tetragonal TiY4N4 (space group I4/m, No. 87)
functional: r2SCAN meta-GGA
conventional cell volume (18 atoms): 273.8 Å³

rhombohedral AuLuO2 (space group R-3m, No. 166)
functional: HSE06 hybrid DFT
conventional cell volume (hexagonal axes, 12 atoms): 189.5 Å³

rhombohedral NbCu3Se3Te (space group R3m, No. 160)
functional: WC
conventional cell volume (hexagonal axes, 24 atoms): 545.0 Å³
volume per atom: 22.71 Å³

hexagonal Ge7Nb3N12 (space group P6_3/mcm, No. 193)
functional: r2SCAN meta-GGA
conventional cell volume: 549.1 Å³
number of atoms in the cell: 44